First-principles data

LaNi3Sn2 (space group P6/mmm) by GGA-PBE → unit cell volume (Z = 1) 113.3 Å³, volume per atom 18.88 Å³
SrCdTlH (space group P4/nmm) by rev-vdW-DF2 → unit cell volume (8 atoms) 183.0 Å³
Zr4Hf3TiGe4 (space group I-42m) by r2SCAN+SOC → unit-cell volume 466.9 Å³, number of formula units Z 2, volume per atom 19.45 Å³
Mg2Cd3S4Se (space group Imm2) by r²SCAN → volume of the unit cell 498.7 Å³, number of formula units Z 2
MgZn4S3Se2 (space group R3m) by GGA-PBEsol → unit cell volume (hexagonal axes) 633.2 Å³, number of formula units Z 3, volume per atom 21.11 Å³
Li2CaAl2Ge2 (space group R-3m) by r²SCAN → conventional cell volume (hexagonal axes) 387.4 Å³, number of atoms in the cell 21
WHfSe4 (space group Cm) by r2SCAN+D3(BJ) → volume of the unit cell 268.3 Å³, number of atoms in the cell 12
Ca2Ge3O8 (space group C2/m) by r²SCAN → volume of the unit cell 303.2 Å³, number of atoms in the cell 26
BaSrBeAs2 (space group Cmc2_1) by r²SCAN → unit cell volume (Z = 4) 579.9 Å³
FeAsSe (space group P2_1/c) by r²SCAN → volume of the unit cell 188.1 Å³, number of formula units Z 4
In3Al4As7 (space group R3m) by r2SCAN+D3(BJ)-ATM → cell volume (hexagonal axes) 1045 Å³, number of formula units Z 3
YZrAl4 (space group F-43m) by AM05+U → unit cell volume (24 atoms) 444.6 Å³